Simulation summary

We ran r2SCAN+rVV10 on SmPm2Rb3S6 [C2/m, monoclinic] and found that its electron mass (along a) is 0.50 m_e, its electron mass (along b) is 0.50 m_e and its electron mass (normal to the ab plane) is 0.70 m_e. We ran r2SCAN meta-GGA on lithium hexafluorozirconate [P2_1/c, monoclinic] and found that its electron mass (along b) is 7.9 m_e and its electron mass (at 2° from a) is 8.6 m_e. We ran r2SCAN+rVV10 on TbCsSiS4 [P2_12_12_1, orthorhombic] and found that its electron mass (along b) is 0.85 m_e and its electron mass (along a) is 1.4 m_e. We ran r2SCAN+rVV10 on TiCs2TeSe2 [Cmcm, orthorhombic] and found that its electron mass (along c) is 0.33 m_e, its electron mass (along b) is 21 m_e and its electron mass (along a) is 29 m_e. When CrPb2F7 [P2_1/c, monoclinic] is calculated with r2SCAN+U, the electron mass (along b) is 2.3 m_e, the electron mass (at 8° from a) is 3.6 m_e and the electron mass (at 8° from the normal to the ab plane) is 8.4 m_e. We ran r2SCAN+rVV10 on FrBiCdCl6 [P312] and found that its electron mass (in the ab plane) is 1.2 m_e and its electron mass (along c) is 3.0 m_e. We ran r2SCAN+rVV10 on Tl2RbSF [P2_1/m, monoclinic] and found that its electron mass (along b) is 0.30 m_e, its electron mass (at 2° from the normal to the bc plane) is 0.57 m_e and its electron mass (at 2° from c) is 1.8 m_e. When C6H8AgIN2 [P-1, triclinic] is calculated with r2SCAN+rVV10, the electron mass (along a) is 1.0 m_e, the electron mass (at 5° from c) is 4.3 m_e and the electron mass (at 4° from the normal to the ac plane) is 20 m_e. We ran r2SCAN meta-GGA on GaGdRb2Si4O12 [C2/c, monoclinic] and found that its electron mass (at 14° from c) is 0.51 m_e, its electron mass (along b) is 0.57 m_e and its electron mass (at 14° from the normal to the bc plane) is 0.59 m_e. We ran r2SCAN+rVV10 on CaCO3·6H2O [C2/c, monoclinic] and found that its electron mass (at 10° from c) is 0.52 m_e, its electron mass (along b) is 0.56 m_e and its electron mass (at 10° from the normal to the bc plane) is 0.71 m_e. We ran r2SCAN+rVV10 on C13H7Cl2N2O2 [P-1, triclinic] and found that its electron mass (along b) is 3.8 m_e. When ZnDy2S4 [Pnma, orthorhombic] is calculated with r2SCAN meta-GGA, the electron mass (along b) is 0.35 m_e, the electron mass (along a) is 0.92 m_e and the electron mass (along c) is 2.0 m_e. We ran r2SCAN+U+rVV10 on VKCl5 [Imm2, orthorhombic] and found that its electron mass (along a) is 6.4 m_e and its electron mass (along b) is 18 m_e. When HgCdS2 [P21/m] is calculated with r2SCAN+rVV10, the electron mass (along b) is 0.13 m_e, the electron mass (at 17° from the normal to the bc plane) is 0.19 m_e and the electron mass (at 17° from c) is 0.46 m_e. When Ga11Cs8Cl [R-3c, rhombohedral] is calculated with r2SCAN meta-GGA, the electron mass (in the ab plane) is 1.7 m_e and the electron mass (along c) is 0.62 m_e. We ran r2SCAN meta-GGA on Na2LaReN4 [Pmn21] and found that its electron mass (along c) is 1.9 m_e, its electron mass (along a) is 2.6 m_e and its electron mass (along b) is 3.1 m_e.